First-principles data

1. WPt2Ni (I4/mmm, no. 139): HSE06 volume of the unit cell 111.3 Å³, number of atoms in the cell 8
2. Zr3Mn8Al (P3m1): r2SCAN unit cell volume 190.1 Å³, number of formula units Z 1, volume per atom 15.84 Å³
3. AgBi3O4Cl2 (Amm2, no. 38): r2SCAN unit-cell volume (20 atoms) 368.4 Å³
4. ReSSe (P-3m1, no. 164): rev-vdW-DF2 unit cell volume (Z = 2) 111.6 Å³
5. CuScO3 (R3c, no. 161): r2SCAN unit-cell volume (hexagonal axes) 312.3 Å³, number of formula units Z 6
6. GaAlP2 (P3m1): PET-OMAD-S (machine-learned potential) unit cell volume 81.21 Å³, number of atoms in the cell 4
7. CaF2 (P42/mnm): PBE+D4 cell volume (Z = 2) 98.84 Å³
8. η-TiNi3 (P63/mmc): PBE0 volume of the conventional unit cell (16 atoms) 181.0 Å³, volume per atom 11.31 Å³
9. dhcp Cu: SevenNet-l3i5 (machine-learned potential) cell volume V 47.14 Å³, number of atoms in the cell 4
10. HfSn3Zr4N2 (Fmmm, no. 69): MACE-MPA-0 (machine-learned potential) cell volume V 801.6 Å³, number of atoms in the cell 40
11. Ni7Zn (Fm-3m, no. 225): TM unit cell volume 339.6 Å³, number of atoms in the cell 32
12. SrVO3F (Pnma, no. 62): r2SCAN conventional cell volume (Z = 4) 323.8 Å³
13. Zn2GeSi2O8 (C2/m, no. 12): SevenNet-l3i5 (machine-learned potential) cell volume (26 atoms) 298.0 Å³
14. CsZn4Bi3 (P4/mmm, no. 123): PBEsol cell volume V (8 atoms) 230.0 Å³
15. Li2SiO3 (Cmc21): PBEsol unit cell volume 235.9 Å³, number of atoms in the cell 24
16. CoPd6AuSe4S4 (P-4): PBEsol cell volume 287.8 Å³, number of atoms in the cell 16, volume per atom 17.99 Å³
17. RuW23N48 (C222, no. 21): r2SCAN volume of the conventional unit cell 2979 Å³, number of formula units Z 2
18. Ta2CO (P-3m1, no. 164): HSE06 unit cell volume (8 atoms) 89.54 Å³
19. Ba2Sb (I4/mmm, no. 139): r2SCAN+rVV10 cell volume 511.1 Å³, number of atoms in the cell 12
20. CuZr (Cm, no. 8): PBE cell volume V (16 atoms) 281.6 Å³, volume per atom 17.60 Å³
21. α-V2O5 (Pmmn): PET-MAD-S 1.6+D3(BJ) (machine-learned potential) cell volume 175.5 Å³, number of formula units Z 2
22. HfNbNi (P4/nmm, no. 129): PBEsol volume of the unit cell (Z = 2) 97.53 Å³
23. double perovskite Ba2ZnMoO6: PET-MAD-S 1.6+D3(BJ) (machine-learned potential) unit cell volume (40 atoms) 527.9 Å³
24. Hf2Nb3 (Fmmm, no. 69): PBE volume of the unit cell (20 atoms) 393.5 Å³